Computed values

crystal & space group & case & functional & work function [eV] \\
\hline
TiTaB2 & P21/m & (111) surface & r²SCAN & 4.8 \\
ErPtIn & P-62m & (0001) surface, ending in Er3Pt over Pt2In3 & r²SCAN & 3.1 \\
Y5Ta2O12 (100) surface & C2/m, No. 12 & top layer Y, then Y and 2 O & r²SCAN & 1.5 \\
MgHfCuZn (110) surface & F-43m, No. 216 & 9.0 Å film & r2SCAN+SOC & 4.2 \\
BaIrZnGa2 (001) surface & P4/mmm, No. 123 & top layer BaZn, then IrGa2 & r²SCAN & 3.0 \\
Sc3Si (001) surface & P42/n, No. 86 & - & r²SCAN & 3.0 \\
SrIr2P2 (10-11) surface & P3221, No. 154 & top layer SrIr, then P & r²SCAN & 3.2 \\
BaCaSi4 (110) surface & I-4m2, No. 119 & - & r²SCAN & 3.2 \\
Sr2PdZn3Ga4 (001) surface & P-4m2, No. 115 & top layer Sr, then Zn & r²SCAN & 2.5 \\
Th2Pd2In & P4/mbm & (201) surface, ending in Pd over Th & r²SCAN & 3.4 \\
CoGaAl (111) surface & Pnma, No. 62 & no spin & r²SCAN & 4.4 \\
Ti3CuGa2 (131) surface & Cmmm, No. 65 & - & r²SCAN & 4.3 \\